Compound & Space group & Method & Remark & Result \\
\hline
YPd5P2 & Immm & r2SCAN meta-GGA & - & unit cell volume 259.7 Å³; number of formula units Z 2; volume per atom 16.23 Å³ \\
PdPtNi3GeSi3 & Pm & PET-OMat-S (machine-learned potential) & - & unit cell volume 119.5 Å³; number of atoms in the cell 9; volume per atom 13.28 Å³ \\
RbAgTe & Pmma & r2SCAN+rVV10 & - & unit cell volume (Z = 2) 216.7 Å³ \\
PdZrTe & P4/nmm & DFT (PBEsol) & - & unit cell volume 124.4 Å³; number of atoms in the cell 6 \\
RbCl2 & I4/mmm & WC & - & unit cell volume (Z = 4) 414.6 Å³ \\
MnFeCoSi & F-43m & r2SCAN meta-GGA & - & unit cell volume (Z = 4) 172.0 Å³; volume per atom 10.75 Å³ \\
InGaSb4 & Cm & r2SCAN+rVV10 & - & unit cell volume 4870 Å³; number of formula units Z 26 \\
EuAu2 & P6/mmm & DFT (PBE) & - & unit cell volume 73.35 Å³; number of formula units Z 1; volume per atom 24.45 Å³ \\
Mg2Zn2S3Se & P3m1 & DFT (PBEsol) & - & unit cell volume 173.1 Å³; number of formula units Z 1 \\
CuAl2-type Ta2Ni & I4/mcm & HSE06 hybrid DFT & - & unit cell volume 185.3 Å³; number of formula units Z 4 \\
Mg2PbHg4Se7 & R3m & HSE06 hybrid DFT & - & unit cell volume (hexagonal axes) 1254 Å³; number of formula units Z 3; volume per atom 29.86 Å³ \\
TlPd2TiO5 & Cmmm & r2SCAN meta-GGA & - & unit cell volume (72 atoms) 925.2 Å³ \\
TaAgAl & P4/nmm & PET-OMat-S (machine-learned potential) & - & unit cell volume 104.7 Å³; number of formula units Z 2 \\
Mg2Zn3STe4 & R3m & r2SCAN meta-GGA & - & unit cell volume (hexagonal axes) 859.8 Å³; number of formula units Z 3 \\
Ti5Ru4Ga & P4/mmm & r2SCAN+SOC & - & unit cell volume (Z = 1) 146.2 Å³ \\
Li2HfI6 & R-3 & PET-OMAD-S+D3(BJ) (machine-learned potential) & - & unit cell volume (hexagonal axes, Z = 3) 805.8 Å³ \\
TiW4C5 & Amm2 & r2SCAN meta-GGA & - & unit cell volume 209.4 Å³; number of formula units Z 2 \\
Y2Al3BN6 & Cm & PET-MAD-S 1.6 (machine-learned potential) & - & unit cell volume (24 atoms) 293.6 Å³ \\
ordered In0.5Ga0.5As0.5P0.5 & Cc & r2SCAN+D3(BJ) & - & unit cell volume 380.1 Å³; number of atoms in the cell 16 \\
Ca6AgAuAl4 & I4/mmm & PET-OMat-S (machine-learned potential) & - & unit cell volume (24 atoms) 609.7 Å³ \\
PtNiCu2 & P4mm & r2SCAN meta-GGA & doubtful & unit cell volume 49.13 Å³; number of formula units Z 1 \\
tantalum disilicide & Fm-3m & DFT (PBEsol) & - & unit cell volume 215.3 Å³; number of formula units Z 4; volume per atom 17.94 Å³ \\
RbInO & C2/m & optB86b-vdW & - & unit cell volume 295.8 Å³; number of formula units Z 4 \\
Pt3RhCo6 & P3m1 & DFT (PBEsol) & - & unit cell volume (10 atoms) 124.6 Å³; volume per atom 12.46 Å³ \\
Pu2AsO2 & P-3m1 & r2SCAN meta-GGA & - & unit cell volume 90.65 Å³; number of atoms in the cell 5 \\
Zr3O4 & I-43d & DFT (PBE) & - & unit cell volume (Z = 4) 311.4 Å³; volume per atom 11.12 Å³ \\
AgCuAl & P-6m2 & HSE06 hybrid DFT & - & unit cell volume 44.68 Å³; number of atoms in the cell 3 \\
Bi11GaF36 & C2 & r2SCAN0 & - & unit cell volume 1235 Å³; number of atoms in the cell 96 \\
aluminum antimonide & P6_3/mmc & DFT (PBEsol) & - & unit cell volume 92.22 Å³; number of atoms in the cell 4 \\
RbNaS & P-6m2 & MACE-MPA-0 (machine-learned potential) & - & unit cell volume (Z = 1) 91.61 Å³ \\
YRh2GaGe & P4/nmm & SevenNet-0 (machine-learned potential) & - & unit cell volume (Z = 2) 179.4 Å³; volume per atom 17.94 Å³ \\
Rb7TlGe7SiTe12 & R3 & r2SCAN+rVV10 & - & unit cell volume (hexagonal axes, 84 atoms) 3019 Å³ \\